First-principles data

1. tetragonal Bi3PtRh4La2 [P-4m2, No. 115]: HISS D(E) averaged from about 0.2 eV below to about 0.2 eV above EF 0.380 states/eV per atom
2. melt-quenched amorphous Sn–Al–Zn–O (20.8 at.% Sn, 12.8 at.% Al, 2.9 at.% Zn and 63.6 at.% O): r²SCAN+rVV10 (remark: a learned potential made the glass) glass-limit thermal conductivity at room temperature from Cahill's formula 1.1 W m⁻¹ K⁻¹, glass-limit thermal conductivity from Cahill's formula for T ≫ ΘD 1.3 W m⁻¹ K⁻¹, longitudinal sound velocity 6.03 km/s, vT 3.21 km/s
3. orthorhombic ordered Cd0.2Zn0.8Te [Imm2, No. 44]: r2SCAN wavenumber of the lowest-lying optical phonon at the Brillouin zone centre (negative if imaginary) 37.23 cm⁻¹, lattice thermal conductivity at room temperature, averaged over x, y and z 7.697 W m⁻¹ K⁻¹, directionally averaged lattice thermal conductivity at room temperature without isotope scattering 7.888 W m⁻¹ K⁻¹
4. orthorhombic VPuRbF6 [Imma, No. 74]: r²SCAN+U formation energy from the elements -3.50 eV/atom
5. rhombohedral GaFe3C [R-3m, No. 166]: r2SCAN average volume per atom 11.3 A^3/atom
6. orthorhombic ordered Mg0.4Cd0.2Zn0.4Se [Imm2, No. 44], (010) face, outermost layer ZnSe, subsurface MgSe, from the bulk band edges: HSE06 E_vac − E_VBM 6.52 eV
7. tetragonal ReMnPb2O6 [I4mm, No. 107]: r²SCAN+U Weiss temperature -56 K
8. triclinic C18H14ClP [P-1, No. 2]: r²SCAN+rVV10 shifted to the HSE06 gap principal refractive index at 589 nm (axis inclined 17° to c) 1.82, refractive index at 589 nm in a direction 29° from the a axis 1.92, principal refractive index at 589 nm (25° from b) 1.98
9. Ba2Pd4GeBi3 [P-4m2]: r²SCAN+rVV10 Ba 5d PDOS at EF (states/eV/Ba atom) 0.50, Pd 4d PDOS at EF (states/eV/Pd atom) 0.35, Ge 4s PDOS at EF (states/eV/Ge atom) 0.11, Ge 4p PDOS at EF (states/eV/Ge atom) 0.57, Bi 6s PDOS at EF (states/eV/Bi atom) 0.043, Bi 6p PDOS at EF (states/eV/Bi atom) 0.63
10. monoclinic Cu2Na3SbO6 [C2/m, No. 12]: r2SCAN distance to the convex hull 13 meV/atom, cohesive energy (E_coh) 4.01 eV/atom, crystallographic density Dx 5.09 g/cm3, E_form (SOC) -1.460 eV/atom
11. mozartite CaMnSiO5H: r²SCAN+U distance to the convex hull 0.0 meV/atom, crystallographic density Dx 3.67 g/cm3 [experiment: density 3.64 g/cm³ (mozartite)]
12. tetragonal Ru5V4Sc [P4/mmm, No. 123], (110) face, 6.4 Å thick: PBEsol surface energy γ 2.50 J m⁻²
13. hexagonal BaSb [P-6m2, No. 187]: r²SCAN+rVV10 shifted to the HSE06 gap n(0) 3.15, high-frequency dielectric constant 9.94, zero-frequency electronic birefringence Δn(0) 1.410, optical anisotropy Δn (589 nm) 0.273, direct absorption edge (α = 1 μm⁻¹) 1.55 eV, theoretical absorption edge offset above Eg 0.92 eV
14. marcasite-type RuSb2 [Pnnm]: derived from AMSET without the carriers' screening of phonons (r²SCAN's bands fitted to HSE06's, with spin-orbit coupling), and from the phonons' Boltzmann equation (r²SCAN) n-type zT_max at 900 K with κ_lat extrapolated from 300 K 0.32
15. hexagonal GaNiMg2 [P6_3/mmc, No. 194]: r2SCAN Ni 3d PDOS at EF (states/eV/Ni atom) 0.30, Ga 4s PDOS at EF (states/eV/Ga atom) 0.042, Ga 4p PDOS at EF (states/eV/Ga atom) 0.53
16. tetragonal Ag4Ca [I4/m, No. 87], (101) face, outermost layer half a plane of Ca, subsurface Ag: r2SCAN surface energy γ 0.95 J m⁻²
17. rhombohedral BiInZn3Se6 [R3, No. 146]: SevenNet-0 (machine-learned potential) (remark: without LO-TO splitting) highest-frequency Γ mode without LO–TO splitting 197 cm⁻¹
18. melt-quenched amorphous SiN0.515 (ρ = 3.3 g/cm³): r²SCAN+rVV10 (remark: a learned potential made the glass; the glass is under strong stress) glass-limit thermal conductivity at room temperature from Cahill's formula 1.5 W m⁻¹ K⁻¹, glass-limit thermal conductivity from Cahill's formula for T ≫ ΘD 2.1 W m⁻¹ K⁻¹, longitudinal sound velocity 9.31 km/s, vT 5.01 km/s
19. Ti2Al3 [Fdd2]: MS2 D(E) averaged from about 0.2 eV below to about 0.2 eV above EF 0.548 states/eV per atom
20. triclinic Sc3O5 [P1, No. 1]: r2SCAN crystallographic density Dx 3.69 g/cm3, E_compound − E_competing phases 109 meV/atom, cohesive energy (E_coh) 6.79 eV/atom
21. Ca4As2Te [Fd-3m]: r²SCAN+rVV10 shifted to the HSE06 gap α_dir(589 nm) 0.00 per μm, photovoltaic efficiency limit of a 0.5 μm film from direct optical transitions 6.6 %
22. rhombohedral Cr3LiCl8 [R-3m, No. 166]: r²SCAN+U+rVV10 NN Cr–Cl separation 2.41 Å, NN Li–Cl separation 2.52 Å
23. hexagonal AuBa [P6_3/mmc, No. 194]: r2SCAN ρ × λ parallel to the c axis 12.19 10⁻¹⁶ Ω m²
24. orthorhombic AlLa5 [Cmmm, No. 65]: r2SCAN average Bader volume per La atom 32.3 Å3, average Bader volume per Al atom 36.0 Å3
25. La6PTe5 [C2/m]: r²SCAN+rVV10 elastic constant C11 99.4 GPa, elastic constant C12 33.9 GPa, elastic constant C13 49.7 GPa, elastic constant C22 99.0 GPa, elastic constant C23 49.4 GPa, elastic constant C33 82.5 GPa
26. MnZn5 [P4/mmm]: r2SCAN formation energy from the elements -0.02 eV/atom
27. trigonal Cr2TlCs3Br9 [P-3m1, No. 164]: HSE06 theoretical band-gap energy 0.00 eV
28. orthorhombic ordered Hg0.5Zn0.5Te [Pmn2_1, No. 31]: r²SCAN+rVV10 effective mass of electrons 0.06 m_e
29. trigonal PaInNaBr6 [P-31c, No. 163]: r²SCAN+rVV10 electron eff. mass (ab plane) 18 m_e, electron mass parallel to the c-axis 30 m_e
30. orthorhombic La2OSBr2 [Pmc2_1, No. 26]: r²SCAN+rVV10 hole effective mass along the b axis 2.5 m_e, hole mass along the a-axis 4.2 m_e, c-axis hole mass mh,c 4.9 m_e
31. monoclinic Pt3Ge2Si2 [C2/m, No. 12], (001) face, 10.0 Å thick: r2SCAN E_vac − EF 4.64 eV
32. monoclinic CdCuAgSiS4 [Pc, No. 7]: r2SCAN crystallographic density Dx 4.44 g/cm3, E_compound − E_competing phases 4 meV/atom, cohesive energy (E_coh) 3.64 eV/atom